Computed values

Compound  Symmetry  Theory  Result
SrCa4O5  C2/m, #12  PBEsol  cell volume V 284.0 Å³; number of atoms in the cell 20
BiP3S2Te4  R3m, #160  r2SCAN+D3(BJ)  conventional cell volume (hexagonal axes) 742.4 Å³; number of formula units Z 3
HfZr9In2  P4/mmm, #123  r²SCAN  conventional cell volume 272.0 Å³; number of atoms in the cell 12
SnTaS4  P3m1, #156  r2SCAN+D3(BJ)  cell volume (Z = 1) 127.9 Å³; volume per atom 21.32 Å³
thallium selenate (Tl2SeO4)  P212121, #19  r²SCAN  volume of the unit cell 531.4 Å³; number of atoms in the cell 28; volume per atom 18.98 Å³
CsLiMoO4  F-43m  PBE  unit cell volume (Z = 4) 618.2 Å³; volume per atom 22.08 Å³
Ba3TeO4Cl2  Amm2  r²SCAN  unit cell volume 462.8 Å³; number of atoms in the cell 20; volume per atom 23.14 Å³
Cd4Se3O  P-43m  PET-OMat-S (machine-learned potential)  volume of the conventional unit cell 208.9 Å³; number of formula units Z 1; volume per atom 26.12 Å³
NbTaMo4  Cmmm, #65  PBEsol  conventional cell volume 192.1 Å³; number of formula units Z 2
Tb2Ni2Sn  Immm, #71  r²SCAN  unit-cell volume (Z = 2) 198.1 Å³
ZnSnPBi  Pmm2  MACE-MPA-0 (machine-learned potential)  unit cell volume (Z = 1) 114.5 Å³; volume per atom 28.62 Å³
V2SnPbH2  Pmm2  PET-OMat-S (machine-learned potential)  cell volume 81.50 Å³; number of formula units Z 1
Tl2BiP2S7  C2/c  r2SCAN0  conventional cell volume (Z = 8) 2560 Å³
Zr8In4Al3Ga  I4/mmm  r²SCAN  unit cell volume (32 atoms) 656.2 Å³
L11 NiCu  R-3m, #166  PET-OMat-S (machine-learned potential)  volume of the unit cell (hexagonal axes, 6 atoms) 66.99 Å³
Fe2PdSi2  C2/m, #12  r²SCAN  unit cell volume (Z = 2) 135.1 Å³
PtAu  Pm-3m, #221  LAK  conventional cell volume (2 atoms) 35.21 Å³
Y3Au3Bi4  P3m1, #156  r2SCAN+rVV10  volume of the conventional unit cell 287.8 Å³; number of atoms in the cell 10
perovskite BaZrS3  Pnma  r2SCAN+rVV10  unit cell volume 497.2 Å³; number of atoms in the cell 20
BaPtPH  P213, #198  r²SCAN  unit cell volume 292.0 Å³; number of atoms in the cell 16; volume per atom 18.25 Å³
TiGe  F-43m, #216  r²SCAN  volume of the unit cell (Z = 4) 196.6 Å³
H2Cd2O3  P-3m1, #164  BEEF-vdW  unit cell volume (7 atoms) 86.26 Å³
La3O3(BO3)  Cmc21, #36  r²SCAN  unit cell volume (40 atoms) 605.2 Å³
Be2PN3  Cmc21  r²SCAN  unit-cell volume (24 atoms) 187.7 Å³
Ni4Mg2In5Sn  P-42m, #111  r²SCAN  conventional cell volume (12 atoms) 231.7 Å³; volume per atom 19.31 Å³
YScNb3C4  Cm, #8  PBEsol  unit cell volume 238.1 Å³; number of formula units Z 2
Ca2BiTaO6  P21/c, #14  PBEsol  unit-cell volume 275.3 Å³; number of formula units Z 2; volume per atom 13.76 Å³
Ag2CdHfSe2Te2  Fmm2, #42  PBEsol  unit cell volume 943.1 Å³; number of formula units Z 4
Ag2FeSn3Se8  R-3m, #166  r²SCAN  conventional cell volume (hexagonal axes, Z = 3) 1057 Å³
AuPbAs  R3m, #160  MS2  unit-cell volume (hexagonal axes, Z = 3) 283.5 Å³
CdZnSeS  R3m, #160  r²SCAN  conventional cell volume (hexagonal axes) 287.2 Å³; number of atoms in the cell 12
Sr4Pt  P2/m, #10  PET-OMat-S (machine-learned potential)  cell volume V (5 atoms) 231.0 Å³